Simulation summary

Compound & Case & Theory & AMSET electron drift mobility at T = 300 K [cm2/V·s] & AMSET-calculated n-type mobility at 300 K along the axis with the second-highest mobility [cm2/V·s] & Fraction of electron scattering due to polar phonons in the pure crystal at 300 K [%] & Electron POP scattering rate at 300 K (undoped crystal) [per ps] & AMSET carrier mobility at an n-type doping level of 10¹⁹ cm⁻³ and T = 300 K [cm2/V·s] & Electron conductivity σ$_{n}$ at 300 K (10¹⁹ electrons/cm³, AMSET) [S/cm] \\
\hline
orthorhombic perovskite NaSbO$_{3}$ & temperature: 300, bands: hse06, carriers: electrons, doping: 19 & AMSET (r²SCAN's bands fitted to HSE06's, with spin-orbit coupling) & 78 & 78 & 96 & 49.5 & 75 & 120 \\